Computed values

formula	space group	system	functional	result
BiScSe3	P21/m, monoclinic	-	HSE06 + spin-orbit coupling	intrinsic thermopower at 600 K 18 μV/K; intrinsic thermopower at 900 K 27 μV/K
NaSnN	P63mc	at 300 K	r2SCAN+rVV10	median phonon group velocity (heat-carrying modes, minimum-κ direction) 2.5 km/s; κ-weighted median phonon lifetime for transport along the least conductive direction 29 ps
KVOF4	P21/c, monoclinic	-	r²SCAN	frequency of the strongest IR mode 599 cm⁻¹; I_IR of the strongest band 401 km/mol; summed IR intensity ΣI_IR 2045 km/mol; maximum polar-mode LO frequency ω_LO 1100 cm⁻¹
In2V2O7	C2/m	-	r2SCANh	E_form -2.3 eV atom⁻¹
YHfAu6	Pmm2, orthorhombic	-	r²SCAN	EFG tensor eigenvalue V_zz for Y -1.64 ×10²¹ V/m²; asymmetry parameter of the electric field gradient at Y 0.28; EFG tensor eigenvalue V_zz for Hf -1.10 ×10²¹ V/m²; Hf quadrupolar coupling magnitude 89.3 MHz; highest Hf NQR frequency 19.0 MHz
tetragonal barium tungstate	-	at 3 GPa	HSE	calculated minimum vertical band gap 6.393 eV
GdGa3O6	R3, rhombohedral	+2.4% uniaxial strain along [0001], other dimensions held	PET-OMat-S (machine-learned potential)	min. optical phonon freq. at Γ (imag. as negative) 117.5 cm⁻¹
CrB-type ScGa	-	-	r²SCAN	nearest-neighbour spacing d(Ga–Ga) 2.53 Å; NN Sc–Ga separation 2.86 Å
C4H14Na2O9S4	Pc	-	r2SCAN+rVV10	elastic tensor component C11 27.7 GPa; elastic tensor component C12 16.7 GPa; elastic tensor component C13 14.2 GPa; elastic tensor component C22 36.1 GPa; elastic tensor component C23 16.2 GPa; elastic tensor component C33 39.2 GPa
Re4CrSi3	I4/mcm, tetragonal	-	SevenNet-0 (machine-learned potential)	min. optical phonon freq. at Γ (imag. as negative) -47.39 cm⁻¹
VPt2S3Se3	Cm	on the lattice of SnPt2S3Se3	HSE	largest single-site spin moment (m_max) 1.821 μB
AgCuZnSnTe4	I-4, tetragonal	holes	HSE06 + spin-orbit coupling	Seebeck coefficient at 300 K and a carrier concentration of 1e+18 cm⁻³ 414 μV/K; Seebeck coefficient at 300 K and a carrier concentration of 1e+19 cm⁻³ 232 μV/K; Seebeck coefficient at 300 K and a carrier concentration of 1e+20 cm⁻³ 85 μV/K; Seebeck coefficient at 300 K and a carrier concentration of 1e+21 cm⁻³ 28 μV/K